At the r2SCAN+rVV10 level, LaAg3(CN)6·3H2O in P63/mcm (remark: without LO-TO splitting) shows a highest zone-center phonon frequency of 3656 cm⁻¹.

At the r2SCAN+rVV10 with HSE06 band edges level, V_Se in 2H-MoSeS in #186 (at the defect's most favorable μ limit) shows a formation energy with Fermi level in mid gap of 1.69 eV.

At the r2SCAN meta-GGA level, Al1 Ga1 La1 Zn2 in #44 (8 GPa) shows a lattice constant a of 4.128 Å, a lattice constant b of 4.136 Å, a lattice constant c of 10.57 Å, a density of 6.743 g/cm³, a mean distance to the nearest neighbour of 2.594 Å and a shortest distance from Ga to its first shell of neighbours of 2.422 Å.

At the r2SCAN meta-GGA level, the (Ga_i–S_O) defect complex in beta-Ga2O3 in #12 (remark: S_O–Ga_i(+7) may not be converged; S_O(+4) may not be converged; the host may rearrange around S_O(+4)) shows a binding energy (positive if they attract) (S_O(+4) + Ga_i(+3) → S_O–Ga_i(+7)) of -2.47 eV.

At the TASK level, S1 Si2 Te3 in #5 shows a hole mass (harmonic mean over directions) of 0.880 m_e.

According to r2SCAN+rVV10, ZnPaCl6 in C2/m has a mean electron effective mass of 3.90 electron masses.

According to r2SCAN meta-GGA, Pb2P3O10 in Cm has a density of 5.55 g/cm³.

According to r2SCAN shifted to the HSE06 gap, Ca2 O3 Zn1 in #36 has a refractive index at long wavelengths of 1.80, an electronic permittivity of 3.24, a refractive index at 589 nm of 1.83, a birefringence at long wavelengths of 0.027, a birefringence at 589 nm of 0.028 and a Abbe number of 34.

According to r2SCAN meta-GGA, Te1 Y2 Zn2 in #187 has a density of 5.94 g/cm³, an energy above competing phases of -2 meV/atom, a cohesive energy of 3.60 eV/atom and a states at Fermi level of 0.57 per eV per atom.

At the r2SCAN+rVV10 level, S1 Se1 Si1 in #14 (evaluated at temperature T = 300 K) shows a median speed (heat carriers along the best direction) of 1.8 km/s and a median lifetime (heat carriers along the best direction) of 12 ps.

At the r2SCAN meta-GGA level, Co1 Cu1 Hf1 Sc1 in #216 shows a colour CIELAB (L*) of 75, a colour CIELAB (a*) of 3, a colour CIELAB (b*) of 12 and a colour CIELAB (C*) of 12.

According to HISS, GeSi3 in C2/m (on the lattice of SnSi3) has a computed smallest direct gap of 1.597 eV.

At the rVV10 level, Li2CN2 in R-3m (remark: doubtful: it includes the strain energy of another functional's geometry) shows a formation energy of -0.79 eV per atom.

According to r2SCAN+rVV10 with HSE06 band edges, V_Se in As3 Sb1 Se6 in #11 (atomic position 2e: 0.98, 0.25, 0.63) (remark: further charges may be stable) has a transition level above valence band (+2/0) of 0.53 eV and a transition level below conduction band (+2/0) of 0.41 eV.

At the r2SCAN+rVV10 level, Fm-3m Ag(111) on I-42d ZnSnSb2(110), fit 3 (remark: this method failed a lab check: work of separation) shows a work of separation of 1.24 J/m².

At the r2SCAN+rVV10 level, Cd1 Mg1 Te2 in #8 shows a bulk over shear modulus of 3.05, a longitudinal sound speed of 3.48 km/s, a transverse sound speed of 1.66 km/s, a mean sound speed of 1.87 km/s, a Debye temperature of 172 K and a minimum lattice thermal conductivity of 0.36 W/(m K).

At the r2SCAN meta-GGA level, Ca1 Co1 La1 Rh1 in #38 (remark: doubtful: it relaxed to a cell whose proportions differ from the given one's by over 8%) shows a lowest optical phonon at the zone centre (negative if imaginary) of 73.47 cm⁻¹.

At the optB86b-vdW+U level, La1 Mn1 O6 Sb1 in #149 shows a largest spin moment on one atom of 3.004 μB.

According to r2SCAN meta-GGA, Re_In in glassy In–Ga–Zn–O (14.3 at.% In, 14.3 at.% Ga, 14.3 at.% Zn and 57.1 at.% O) (⟨…⟩ over sites) (remark: the same calculation in HSE06 failed its lab check; a learned potential made the glass) has a transition level above valence band (+3/+2) of 1.05 eV and a transition level above valence band (+2/+1) of 1.77 eV.

At the r2SCAN meta-GGA level, Bi2 Hf1 Zr3 in #65 shows a mean Bader charge (Hf) of 0.30 e, a mean Bader charge (Zr) of 0.77 e and a mean Bader charge (Bi) of -1.30 e.

According to DD-RSH-CAM, Li_Mg in Mg3 S1 Se2 in #9 (Wyckoff position 4a (0.02, 0.42, 0.01)) (remark: further charges may be stable) has a transition level above valence band (+1/0) of 0.56 eV, a transition level below conduction band (+1/0) of 4.25 eV, a transition level above valence band (0/-1) of 1.31 eV and a transition level below conduction band (0/-1) of 3.50 eV.

At the r2SCAN meta-GGA level, Sc5Ni2Ge in I4/mcm shows a wavelength (dip in reflectance) of 490 nm and a reflectance (dip in reflectance) of 44 %.

According to r2SCAN meta-GGA, Li3 Pu1 S6 Ti2 in #12 has a nearest neighbours (Li–S) of 2.51 Å, a nearest neighbours (Ti–S) of 2.51 Å and a nearest neighbours (Pu–S) of 2.72 Å.

According to r2SCAN meta-GGA, the (01-11) surface of SrGe2 in P-3m1 has a work function of 3.72 eV.